Calculated properties

Q: What does DFT-r2SCAN give for Au8Ga2Sn in C2/m?
A: The hyperbolic spectral bandwidth Δ(ħω) is 0.00 eV and the mean ε2 over 800–2500 nm (interband only, no Drude term) is 53.

Task: estimate the DFT-HSE06 result for Mo3Rh in Pm-3n.
Answer: D(E) averaged from about 0.4 eV below to about 0.4 eV above EF 0.983 states/eV per atom

Task: estimate the r²SCAN+U and HSE06 result for MnSn(BO3)2 in R-3.
Answer: ε_inf 3.30, lattice contribution to the permittivity ε_latt 5.79, refr. index 1.82, Δn 0.109, reflectance R (hν < Eg) 0.084 and electronic part of the polarisability (αel) 10.5 Å³ per formula unit
Experiment gives it a refractive index of 1.854 (tusionite, at 589 nm).

Task: estimate the r²SCAN+rVV10, against HSE06's band edges result for Cr on Sb's site in Sb8Se9S3 in P-1.
Answer: acceptor level above the VBM 1.17 eV, depth of the defect's deepest level from the nearer band edge 0.32 eV, defect PL peak position 0.72 eV and classical capture barrier 0.29 eV

Q: What does DFT-r2SCAN give for tetragonal Bi2LaPb in No. 123?
A: The formation enthalpy is -0.6 eV per atom.

Q: What does r²SCAN+rVV10 give for cubic AuBiCaSr in No. 216?
A: The energy separation ΔE to the next valence band is 1.14 eV.

Q: What does HSE06+D3 give for an atomically thin sheet of gallium(II) selenide (double layer, interlayer rotation 180°, Se–Se eclipsed across the interface)?
A: The conduction band minimum below the vacuum level is 3.6 eV.

Task: estimate the DFT-r2SCAN result for tetragonal Cl4Cs2RbTl in No. 139.
Answer: formation enthalpy -2.0 eV per atom

Q: What does r²SCAN+U+rVV10 give for monoclinic BiFe2I8 in No. 8?
A: The average Bader volume per Bi atom is 24.8 Å³, the average Bader volume per Fe atom is 15.0 Å³ and the average Bader volume per I atom is 48.6 Å³.

Q: What does DFT-r2SCAN give for Lu5Rh3 in P63/mcm?
A: The average Bader volume per Lu atom is 17.0 Å³ and the average Bader volume per Rh atom is 29.0 Å³.

Q: What does DFT-r2SCAN give for cubic Laves phase Cr2Hf?
A: The D(E) averaged from about 0.2 eV below to about 0.2 eV above EF is 0.512 states/eV per atom.

Task: estimate the DFT-r2SCAN result for tetragonal As2CdPd7 in No. 139.
Answer: shear modulus G 40 GPa and tensile modulus 109 GPa

Q: What does PET-MAD-S 1.6 (machine-learned potential) give for a (11-20) slab of hexagonal RhRu5 in No. 187 (4.0 Å thick)?
A: The surface energy γ is 3.2 J/m^2.

Task: estimate the r²SCAN + SOC result for hexagonal As2CaGa2 in No. 194 (remark: The undoped crystal's own electrons and holes change the coefficient by 10 μV/K or more up to 10¹⁸ per cm³ at 600 K and up to 10¹⁹ at 900 K, and the second set's often at heavier doping and lower temperature too. Those values hang on the gap, and on giving electrons and holes the same relaxation time. r2SCAN usually makes a gap too narrow. HSE06 gives these bands a gap of 0.47 eV).
Answer: ratio of electrical conductivity to relaxation time at 300 K without doping 0.010 ×10¹⁸ per Ω m s, ratio of electrical conductivity to relaxation time at 600 K without doping 0.32 ×10¹⁸ per Ω m s and ratio of electrical conductivity to relaxation time at 900 K without doping 1.3 ×10¹⁸ per Ω m s

Q: What does DFT-HSE06 give for cubic F6NaRb2Zn in No. 225?
A: The atomic volume is 15 A^3/atom.

Task: estimate the r²SCAN+rVV10 result for amorphous Ge11As30Te59 (remark: a learned potential made the glass).
Answer: mean Born effective charge of arsenic 0.67 e, mean Born effective charge of germanium 1.95 e and mean Born effective charge of tellurium -0.70 e